Formula	Symmetry	Theory	Edge ratio ν_high/ν_low of the lowest-lying vibrational band gap predicted by an ML potential (1 for a gapless spectrum)	MLIP zero-point energy E_ZPE [meV per atom]	MLIP vibrational entropy S_vib at 298 K [J/(mol K)]
Zr(SCN)2S	P-1	a learned potential, harmonic, on a structure that the potential relaxed and DFT didn't	1.05	82.2	204.0